- Y2Al3Si4 (yttrium aluminum silicide) in Cmce: r²SCAN energy above hull 74 meV/atom, cohesive energy 4.57 eV/atom, states at Fermi level 0.27 per eV per atom, unenhanced Sommerfeld coefficient 5.85 mJ/(mol K²), density 3.76 g/cm³
- CaAuAl3 in I4mm: r²SCAN energy above hull 0.0 meV/atom, cohesive energy 3.80 eV/atom, states at Fermi level 0.35 per eV per atom, unenhanced Sommerfeld coefficient 4.15 mJ/(mol K²), density 5.24 g/cm³, formation energy with spin-orbit coupling -0.558 eV/atom
- intermetallic SrPtGa in P2_13: r²SCAN energy above hull 0.0 meV/atom, cohesive energy 4.36 eV/atom, states at Fermi level 0.42 per eV per atom, unenhanced Sommerfeld coefficient 2.97 mJ/(mol K²), density 7.77 g/cm³, formation energy with spin-orbit coupling -0.894 eV/atom
- MnPdAuZn in I-4m2: r²SCAN energy above hull 60 meV/atom, cohesive energy 3.47 eV/atom, states at Fermi level 0.30 per eV per atom, unenhanced Sommerfeld coefficient 2.84 mJ/(mol K²), density 11.57 g/cm³, formation energy with spin-orbit coupling -0.419 eV/atom
- Bi3Te (bismuth telluride) in Pmm2: r2SCAN+rVV10 energy above hull 93 meV/atom, cohesive energy 2.56 eV/atom, states at Fermi level 0.73 per eV per atom, unenhanced Sommerfeld coefficient 6.84 mJ/(mol K²), density 9.29 g/cm³, formation energy with spin-orbit coupling -0.036 eV/atom
- intermetallic Y2Pt7Al12 in P-6: r²SCAN energy above hull 22 meV/atom, cohesive energy 5.41 eV/atom, states at Fermi level 0.19 per eV per atom, unenhanced Sommerfeld coefficient 9.5 mJ/(mol K²), density 8.84 g/cm³, formation energy with spin-orbit coupling -1.056 eV/atom
- Nb2Si in I4/mcm: r²SCAN energy above hull 25 meV/atom, cohesive energy 6.47 eV/atom, states at Fermi level 0.60 per eV per atom, unenhanced Sommerfeld coefficient 4.20 mJ/(mol K²), density 7.26 g/cm³
- La2Y2S3 (lanthanum yttrium sulfide) in C2/m: r2SCAN+rVV10 energy above hull 47 meV/atom, cohesive energy 5.79 eV/atom, states at Fermi level 0.54 per eV per atom, unenhanced Sommerfeld coefficient 8.96 mJ/(mol K²), density 5.06 g/cm³